Compound; Symmetry; Functional; Result
Nb6PtSb; Pm-3; r2SCAN meta-GGA; "elastic stiffness constant C11 315 GPa; elastic stiffness constant C12 119 GPa"
ordered CuAlSe0.5S1.5; C2; r2SCAN meta-GGA; elastic stiffness constant C46 -0.3 GPa
La2Pd6Sb; C2/m; r2SCAN meta-GGA; "elastic stiffness constant C44 20.3 GPa; elastic stiffness constant C55 33.5 GPa; elastic stiffness constant C66 35.8 GPa; elastic stiffness constant C15 1.8 GPa; elastic stiffness constant C25 -11.4 GPa; elastic stiffness constant C35 3.1 GPa"
Sc3NiZn2; P4/mmm; r2SCAN meta-GGA; "elastic stiffness constant C11 140 GPa; elastic stiffness constant C12 64.9 GPa; elastic stiffness constant C13 73.1 GPa; elastic stiffness constant C33 122 GPa; elastic stiffness constant C44 60.9 GPa; elastic stiffness constant C66 64.8 GPa"